DFT results

Within PBE0, Th7Rh3 [P63mc] is found to have a conventional cell volume (20 atoms) of 544.8 Å³ and a volume per atom of 27.24 Å³. Within AM05, B2 ruthenium aluminide [Pm-3m] is found to have a cell volume of 26.31 Å³, a number of formula units Z of 1 and a volume per atom of 13.16 Å³. Within PET-MAD-S 1.6 (machine-learned potential), cubic hafnium(IV) nitride is found to have a unit-cell volume (Z = 4) of 302.7 Å³. Within r2SCAN meta-GGA, CdSrOTe [P6_3mc] is found to have a unit cell volume of 207.7 Å³ and a number of formula units Z of 2. Within DFT (PBEsol), Si4AsN3O2 [P1] is found to have a volume of the conventional unit cell (10 atoms) of 134.9 Å³. tin carbide [Pmma] was studied in rev-vdW-DF2, where its volume of the unit cell (Z = 4) equals 148.8 Å³. Within CHGNet 0.3.0 (machine-learned potential), magnesium hafnate [Pm-3m] is found to have a unit cell volume of 67.37 Å³, a number of atoms in the cell of 5 and a volume per atom of 13.47 Å³. RhAsSe [P2_13] was studied in r²SCAN+D4, where its volume of the conventional unit cell equals 210.4 Å³ and its number of formula units Z equals 4. L12 ZnPt3 [Pm-3m] was studied in PET-OMat-S (machine-learned potential), where its cell volume (Z = 1) equals 60.58 Å³. Al2InTlPo4 [P4/nbm] was studied in PET-MAD-S 1.6 (machine-learned potential), where its volume of the unit cell (16 atoms) equals 552.3 Å³. Within PET-OMat-S (machine-learned potential), RbBTiO4 [F-43m] is found to have a volume of the unit cell of 441.8 Å³ and a number of formula units Z of 4. Within HSE06+D3, ZrHf2SSe5 [Cm] is found to have a cell volume (Z = 2) of 454.1 Å³ and a volume per atom of 25.23 Å³. Within DFT (PBEsol), NiPtCo3Cu5 [P4mm] is found to have a unit cell volume of 114.8 Å³ and a number of formula units Z of 1. Within HISS+SOC, AlAg [Cmcm] is found to have a volume of the conventional unit cell of 135.6 Å³ and a number of atoms in the cell of 8. Si4SnGe3 [P-43m] was studied in PET-OMat-S (machine-learned potential), where its unit-cell volume (8 atoms) equals 187.1 Å³. Within CHGNet 0.3.0 (machine-learned potential), RuGe [Pnma] is found to have a unit cell volume (8 atoms) of 121.0 Å³ and a volume per atom of 15.12 Å³.